Computed values

| formula | symmetry | case | measured | method | remark | result |
|---|---|---|---|---|---|---|
| Ta₂Ti₃Nb₄ | Fmmm | - | - | HSE06 | - | volume 17.7 Å³/atom |
| Na2InRhCl6 | R3 | - | - | r²SCAN | without LO-TO splitting | top optical phonon 257 cm-1 |
| KCdWTe2Cl3 | P3 | - | - | r²SCAN+rVV10 | - | net moment 0.00 μB/atom |
| Ag₂ZnBr₄ | I-42m | - | - | r²SCAN+rVV10 | - | field gradient Vzz (Ag) -2.39 ×10²¹ V/m²; field gradient's asymmetry (Ag) 0.00; field gradient Vzz (Zn) 1.48 ×10²¹ V/m²; field gradient's asymmetry (Zn) 0.00; quadrupole coupling size (Zn) 4.36 MHz; highest NQR line (Zn) 1.31 MHz |
| pyrite-type MnS₂ | - | - | formation enthalpy -223.8 kJ/mol (hauerite, 298 K) | PBEsol | - | energy of formation -0.58 eV/atom |
| β-MoSi₂ | - | T/K = 300 | - | r²SCAN | - | frequency below which heat is carried (50%) 126 cm-1; frequency below which heat is carried (90%) 271 cm-1 |
| C14H9CuNO5 | P21 | - | - | r²SCAN+rVV10 | - | elastic constant (C44) 11.6 GPa; elastic constant (C55) 8.4 GPa; elastic constant (C66) 14.5 GPa; elastic constant (C15) -3.7 GPa; elastic constant (C25) 1.0 GPa; elastic constant (C35) 5.4 GPa |
| CrNb2O6 | P42/mnm | - | - | HSE06 | - | computed band gap 0.93 eV |